[r²SCAN] La3Cu3Au2 in No. 63: La 5d partial density of states at the Fermi level per eV per La atom = 1.18, La 4f partial density of states at the Fermi level per eV per La atom = 0.12, Cu 3d partial density of states at the Fermi level per eV per Cu atom = 0.073, Au 5d partial density of states at the Fermi level per eV per Au atom = 0.062
[GGA-PBEsol] PbGa2O4 in Pnma: formation energy per atom = -1.64 eV/atom